DFT results

Formula, Symmetry, Functional, Site-projected magnetic moment of Co [μB]
cobalt nickel germanide CoNi9Ge2, P4/mmm, DFT (r2SCAN), 2.13